{"formula": "TbAl2Ge2", "sg": "P-3m1", "case": "(10-13) surface", "xc": "r2SCAN+rVV10", "surface energy [J/m2]": 0.93}
{"formula": "tetragonal Be4B (tetraberyllium boride)", "sg": "P4/nmm, tetragonal", "case": "(1 0 0) surface plane, 5.0 Å thick layer", "xc": "DFT (r2SCAN)", "surface energy [J/m2]": 2.18}
{"formula": "orthorhombic Sr2SnO4 (strontium orthostannate)", "sg": "Pbam, orthorhombic", "case": "(0 0 1) surface plane", "xc": "DFT (r2SCAN)", "surface energy [J/m2]": 0.99}
{"formula": "Co4As11Te", "sg": "Cm", "case": "(010) surface", "xc": "DFT (r2SCAN)", "surface energy [J/m2]": 0.86}
{"formula": "CuSb2", "sg": "Fm-3m", "case": "(100) surface", "xc": "r2SCAN+rVV10", "surface energy [J/m2]": 0.48}
{"formula": "ilmenite-type zinc metagermanate(10-11) surface", "sg": "R-3, rhombohedral", "case": "8.2 Å thick layer", "xc": "DFT (LDA)", "remark": "doubtful: it includes the strain energy of another functional's geometry", "surface energy [J/m2]": 1.90}
{"formula": "monoclinic Li3TaO4 (lithium orthotantalate)", "sg": "P2/c, monoclinic", "case": "(1 1 -1) surface plane, top layer Li2O, then LiO, 2 O, LiTa, 2 O, Ta and LiO", "xc": "DFT (r2SCAN)", "surface energy [J/m2]": 0.80}
{"formula": "monoclinic Ag23InS8Br8(1 0 -1) surface", "sg": "C2, monoclinic", "xc": "DFT (r2SCAN)", "surface energy [J/m2]": 0.19}